First-principles data

[r2SCAN meta-GGA] MgSr3Ba in C2/m: average Bader volume of Ba = 59.7 Å³, average Bader volume of Sr = 42.6 Å³, average Bader volume of Mg = 63.6 Å³